| crystal | space group | method | VB1–VB2 splitting [eV] |
|---|---|---|---|
| monoclinic LaCuSnSe3 | P21/m, monoclinic | r2SCAN+rVV10 | 0.05 |